Computed values

perovskite TmNiO<sub>3</sub> (Pnma) by r²SCAN+U -> minimum nickel–oxygen bond distance d<sub>min</sub> 1.92 Å, minimum thulium–oxygen bond distance d<sub>min</sub> 2.20 Å
C<sub>12</sub>H<sub>8</sub>CuN<sub>10</sub> (P2<sub>1</sub>/c) by r²SCAN+rVV10 -> minimum carbon–hydrogen bond distance d<sub>min</sub> 1.08 Å, minimum carbon–nitrogen bond distance d<sub>min</sub> 1.17 Å, minimum copper–nitrogen bond distance d<sub>min</sub> 1.96 Å
CdSiN2 (Pna21) by r2SCAN meta-GGA -> minimum silicon–nitrogen bond distance d<sub>min</sub> 1.74 Å, minimum cadmium–nitrogen bond distance d<sub>min</sub> 2.26 Å
MgHfCo2 (P4/mmm) by r2SCAN meta-GGA -> minimum hafnium–cobalt bond distance d<sub>min</sub> 2.67 Å, minimum magnesium–cobalt bond distance d<sub>min</sub> 2.67 Å
LiTlHgTe<sub>2</sub> (C2/m) by r²SCAN+rVV10 -> minimum mercury–tellurium bond distance d<sub>min</sub> 2.74 Å, minimum lithium–tellurium bond distance d<sub>min</sub> 2.74 Å, minimum thallium–tellurium bond distance d<sub>min</sub> 3.37 Å
K<sub>4</sub>LaAc<sub>3</sub>Te<sub>8</sub> (R-3m) by r²SCAN+rVV10 -> minimum lanthanum–tellurium bond distance d<sub>min</sub> 3.26 Å, minimum actinium–tellurium bond distance d<sub>min</sub> 3.33 Å, minimum potassium–tellurium bond distance d<sub>min</sub> 3.53 Å
MgB (Fmmm) by r2SCAN meta-GGA -> d<sub>NN</sub>(B–B) 1.80 Å, minimum magnesium–boron bond distance d<sub>min</sub> 2.44 Å
C<sub>9</sub>H<sub>10</sub>N<sub>4</sub>O<sub>3</sub> (P-1) by r²SCAN+rVV10 -> d<sub>NN</sub>(C–C) 1.38 Å
Y<sub>3</sub>RuIr<sub>2</sub> (P-3m1) by r2SCAN meta-GGA -> minimum yttrium–iridium bond distance d<sub>min</sub> 2.93 Å, minimum yttrium–ruthenium bond distance d<sub>min</sub> 2.95 Å
NaIn(TeO3)2 (Pbca) by r2SCAN meta-GGA -> minimum tellurium–oxygen bond distance d<sub>min</sub> 1.85 Å, minimum indium–oxygen bond distance d<sub>min</sub> 2.12 Å, minimum sodium–oxygen bond distance d<sub>min</sub> 2.43 Å
InTi<sub>4</sub>Te<sub>8</sub> (R3m) by r²SCAN+rVV10 -> minimum titanium–tellurium bond distance d<sub>min</sub> 2.71 Å, minimum indium–tellurium bond distance d<sub>min</sub> 2.74 Å
Sr<sub>2</sub>Pt<sub>4</sub>CuP<sub>3</sub> (P-4m2) by r2SCAN meta-GGA -> minimum platinum–phosphorus bond distance d<sub>min</sub> 2.37 Å, minimum platinum–copper bond distance d<sub>min</sub> 2.47 Å, minimum strontium–copper bond distance d<sub>min</sub> 3.19 Å